Calculated properties

## Sn2InY [No. 123]
r²SCAN results
modulus of rigidity: 22.3 GPa
tensile modulus: 59.8 GPa
lateral contraction ratio ν: 0.34
density: 7.19 g/cm3
bulk modulus: 62.7 GPa
universal anisotropic index: 0.59

## AlGa2Sb3 [No. 119], antimony-on-aluminum antisite defect (Sb_{Al}), growth conditions most conducive to defect formation
r2SCAN+rVV10 with HSE06 band edges results
E_f(q = +2, EF = E_VBM): 0.59 eV
E_f(q = +1, EF = E_VBM): 0.91 eV
E_f(q = 0, EF = E_VBM): 1.67 eV
E_f(q = -1, EF = E_VBM): 2.88 eV
E_f(q = -2, EF = E_VBM): 4.18 eV
E_f(q = -3, EF = E_VBM): 5.66 eV